{"formula": "Ba4Bi5As2", "sg": "No. 10", "xc": "r2SCAN+rVV10", "volume of the unit cell (11 atoms) [Å³]": 387.3, "volume per atom [Å³]": 35.21}
{"formula": "Mg2CdHgTe4", "sg": "No. 82", "xc": "PET-OMat-S (machine-learned potential)", "volume of the unit cell [Å³]": 568.3, "number of formula units Z": 2, "volume per atom [Å³]": 35.52}
{"formula": "YbZn2As2", "sg": "No. 164", "xc": "PET-OMat-S (machine-learned potential)", "remark": "doubtful: it relaxed to a cell whose proportions differ from the given one's by over 8%", "volume of the unit cell (5 atoms) [Å³]": 102.2}
{"formula": "DyRh3B", "sg": "Pm-3m", "xc": "r²SCAN", "volume of the unit cell (5 atoms) [Å³]": 72.35, "volume per atom [Å³]": 14.47}
{"formula": "BaRh3Ga2", "sg": "No. 191", "xc": "r²SCAN", "volume of the unit cell (6 atoms) [Å³]": 109.8}
{"formula": "CsCl-type SiCo", "sg": "No. 221", "xc": "MACE-MPA-0 (machine-learned potential)", "volume of the unit cell (Z = 1) [Å³]": 20.81}
{"formula": "RbRuF6", "sg": "No. 166", "xc": "GGA-PBEsol", "volume of the unit cell (hexagonal axes) [Å³]": 399.6, "number of formula units Z": 3, "volume per atom [Å³]": 16.65}
{"formula": "GeSiO4", "sg": "No. 14", "xc": "GGA-PBEsol", "volume of the unit cell [Å³]": 103.4, "number of atoms in the cell": 12, "volume per atom [Å³]": 8.616}
{"formula": "cubic PbZrO3", "xc": "GGA-PBEsol", "volume of the unit cell [Å³]": 70.63, "number of formula units Z": 1}
{"formula": "BaAu2Sb2", "sg": "No. 11", "xc": "r²SCAN", "volume of the unit cell (Z = 2) [Å³]": 267.6, "volume per atom [Å³]": 26.76}
{"formula": "RbSbTe2", "sg": "No. 227", "xc": "r2SCAN+rVV10", "volume of the unit cell (Z = 16) [Å³]": 2353}
{"formula": "GaBNAs", "sg": "No. 187", "xc": "r2SCAN+D3(BJ)", "volume of the unit cell (4 atoms) [Å³]": 67.58}